optB86b-vdW predicts that Se1 Te3 W2 (P3m1, trigonal) has a cell volume of 144.9 Å³ and a number of formula units Z of 1.
hybrid DFT (HSE06) gives Ag1 Au1 In1 O4 Sc1 (P21/m, monoclinic) a cell volume of 228.8 Å³ and a number of formula units Z of 2.
r2SCAN+U predicts that CrNbO4 (P2/c) has a cell volume of 128.0 Å³ and a number of formula units Z of 2.
DFT (r2SCAN) gives In1 Sc2 Se1 (P4/nmm, tetragonal) a cell volume of 178.7 Å³ and a number of formula units Z of 2.